Calculated properties

Formula; Space group; Theory; Result
CuCaF6; R-3; DFT-PBEsol; "cell volume V (hexagonal axes) 316.1 Å³; number of formula units Z 3; volume per atom 13.17 Å³"
Cd5S2Se3; C2; DFT-PBEsol; "conventional cell volume 533.7 Å³; number of formula units Z 2; volume per atom 26.69 Å³"
ZnHg3Se2Te2; R3m; PET-OMat-S (machine-learned potential); "unit-cell volume (hexagonal axes, 24 atoms) 767.9 Å³; volume per atom 31.99 Å³"
Al4Ir3Os; P4/mmm; DFT-r2SCAN; volume of the unit cell (Z = 1) 107.1 Å³